First-principles data

r²SCAN gives N substituting for O (2-fold site) in NiV2O6 [Amm2] (4.17% N) a net spin moment of the cell of 9 μB and a largest spin moment on one atom of 1.734 μB.

optB88-vdW predicts that Zr2HfNbSe8 [C2/m] has a density of states within about 0.4 eV of the Fermi level of 0.361 states/eV per atom.

r²SCAN gives Mg2Pd3Al9 [C2/c] a resistivity times mean free path along worst axis of 39.4 ×10⁻¹⁶ Ω m².

r²SCAN predicts that BaSr2Mg [P4mm] has an electrons per atom (filled shells, Ba 5p) of 6.0 and a band centre from the Fermi level (filled shells, Ba 5p) of -14.46 eV.

r2SCAN+U predicts that Ra2CaPuO6 [C2/m] has a mean Bader basin volume (Ra) of 26.9 Å³, a mean Bader basin volume (Ca) of 11.2 Å³, a mean Bader basin volume (Pu) of 13.4 Å³ and a mean Bader basin volume (O) of 14.7 Å³.

r2SCAN with HSE06 band edges gives an arsenic vacancy defect in Zn2Ge2AsP3 [C2] (remark: further charges may be stable) a zero phonon line (electron capture at charge 0) of 1.14 eV, a relaxation energy (electron capture at charge 0) of 0.23 eV, a mean phonon energy (electron capture at charge 0) of 27 meV, a lower bound on the Huang Rhys factor (electron capture at charge 0) of 8.6, a classical barrier to nonradiative capture (electron capture at charge 0) of 0.90 eV and an emission peak if radiative (electron capture at charge 0) of 0.91 eV.

r²SCAN predicts that Ni5GaAs2 [Immm] has a plasma frequency of 4.11 eV, a rms Fermi velocity of 3.43 ×10⁵ m/s, a resistivity times mean free path of 11.2 ×10⁻¹⁶ Ω m², a lowest plasma frequency of 3.29 eV, a highest plasma frequency of 4.98 eV and a resistivity times mean free path along best axis of 8.10 ×10⁻¹⁶ Ω m².

r²SCAN predicts that Sc3Au2Ga4 [C2/m] has a resistivity times mean free path along worst axis of 32.1 ×10⁻¹⁶ Ω m².

HSE gives CsCaLaCl6 [P312] a calculated smallest direct gap of 6.896 eV.

r2SCAN+U predicts that Ba2VO4 [Pnma] has an energy above hull of 6 meV/atom and a density of 5.39 g/cm³.

r²SCAN gives Ti3MnPt12 [Im-3m] a density of states within about 0.4 eV of the Fermi level of 0.465 states/eV per atom, a spin polarisation near the Fermi level of 6.21 %, a shear modulus (Hill average) of 110.6 GPa, a Young's modulus (Hill average) of 289.2 GPa, an elastic constant C11 of 354.6 GPa and an elastic constant C12 of 197.8 GPa.

SevenNet-0 (machine-learned potential) gives NaPdTl2F6 [I4/mmm] (remark: without LO-TO splitting) a highest zone-center phonon frequency of 434 cm-1.

r²SCAN gives Cs2LiNd(BO3)2 [Pbcm] an elastic constant (C44) of 20.1 GPa, an elastic constant (C55) of 28.3 GPa and an elastic constant (C66) of 26.5 GPa.

r2SCAN+rVV10 gives ZrS2(0001) on top of HfSiO4(101) a work of separation of 0.514 J/m², a shortest distance across of 2.75 Å and an interface dipole of -0.458 eV.

r²SCAN predicts that Zr4FeNiSb2 [Pm] has a formation energy of -0.54 eV/atom.

SevenNet-l3i5 (machine-learned potential) gives Fe7Ru [Fm-3m] a shear modulus (Hill average) of 52.28 GPa, a Young's modulus (Hill average) of 142.1 GPa, an elastic constant C11 of 179.5 GPa, an elastic constant C12 of 163.0 GPa, an elastic constant C44 of 137.2 GPa and a Poisson's ratio (Hill average) of 0.359.

r²SCAN gives YRuIrGe2 [I-4m2] a states at the Fermi level per eV per atom of its element (Y 4d) of 0.48, a states at the Fermi level per eV per atom of its element (Ru 4d) of 0.44, a states at the Fermi level per eV per atom of its element (Ir 5d) of 0.24, a states at the Fermi level per eV per atom of its element (Ge 4s) of 0.026 and a states at the Fermi level per eV per atom of its element (Ge 4p) of 0.13.

r2SCAN+rVV10 predicts that BaTa2S6 [C2/m] has an energy above hull of 123 meV/atom, a cohesive energy of 5.47 eV/atom, a density of 4.82 g/cm³ and a formation energy with spin-orbit coupling of -1.315 eV/atom.

r2SCAN+rVV10 gives I41/a CaZnF4(001) on P-4m2 Si3Ge(110) [diamond structure (100)] a shortest distance across of 1.72 Å and an interface dipole of -1.32 eV.

r2SCAN shifted to the HSE06 gap gives BaBi2Al2O7 [R32] a refractive index at long wavelengths of 1.86, an electronic permittivity of 3.45, a refractive index at 589 nm of 1.90, a birefringence at long wavelengths of 0.072, a birefringence at 589 nm of 0.082 and a Abbe number of 27.

PET-OMat-S (machine-learned potential) gives Ag2ZnSiS2Se2 [Fmm2] (in the unit cell of Ag2ZnGeS2Se2) (remark: without LO-TO splitting) a highest zone-center phonon frequency of 429 cm-1.

r2SCAN+U gives Ca3MnO4 [Pmmm] a shear modulus of 77.5 GPa, a Young's modulus of 193 GPa, a Poisson ratio of 0.24, a density of 3.81 g/cm³, a hydrostatic bulk modulus of 126 GPa and a universal anisotropy index of 0.03.

r²SCAN predicts that RhPd7Pt4 [P-3m1] has a mean Bader basin volume (Rh) of 14.5 Å³, a mean Bader basin volume (Pd) of 14.4 Å³ and a mean Bader basin volume (Pt) of 16.1 Å³.

r2SCAN+rVV10 with HSE06 band edges gives rhombohedral InSe(0001) with a BaZrO3(100) overlayer a valence offset (film less substrate) of -0.84 eV and a conduction offset (film less substrate) of 2.71 eV.